Calculations on YTi4N5 in P3 with r2SCAN yield a net moment of 0.00 μB/formula unit.
Calculations on BiZnO2Cl in P21/m with r²SCAN+D4 yield a net moment of 0.00 μB/formula unit.
With WC, we obtain for VCoLa2S6 in P4/mmm, tetragonal (remark: doubtful; another spin order may be lower) a net moment of 1.58 μB/formula unit.
With PBE, we obtain for HgZr in P4/mmm, tetragonal a net moment of 0.00 μB/formula unit.
Calculations on ScPdTe3 in C2/m, monoclinic with r²SCAN+rVV10 yield a net moment of 0.00 μB/formula unit.
Calculations on VCa2O3 in P-3m1, trigonal with mTASK (remark: not the ground state) yield a net moment of 3.0 μB/formula unit.
Calculations on YAsTe in Pnma, orthorhombic with r²SCAN+rVV10 yield a net moment of 0.00 μB/formula unit.
With r²SCAN+rVV10, we obtain for Cs2KNiO4 in P21/m a net moment of 0.00 μB/formula unit.
With r2SCAN, we obtain for ZrSc2O5 in Cc, monoclinic a net moment of 0.00 μB/formula unit.
With PBEsol, we obtain for NiIr2 in P-3m1, trigonal a net moment of 0.10 μB/formula unit.
With r²SCAN+D3, we obtain for SiH2F2 in P2_1/c, monoclinic a net moment of 0.00 μB/formula unit.
With r²SCAN+rVV10, we obtain for Cu5Cr in Cmmm, orthorhombic (remark: not the ground state) a net moment of 4.04 μB/formula unit.
With r2SCAN, we obtain for Pt5Co2Fe in Imma, orthorhombic (remark: another spin order may be lower) a net moment of 9.57 μB/formula unit.
With HSE06, we obtain for ScKSe2 in P6_3/mmc, hexagonal a net moment of 0.00 μB/formula unit.
With PBE, we obtain for Sc3Ca2Ge2Si2 in P2_1/c, monoclinic a net moment of 0.49 μB/formula unit.
With HSE06, we obtain for SnGa2O4 in P-62c, hexagonal a net moment of 0.00 μB/formula unit.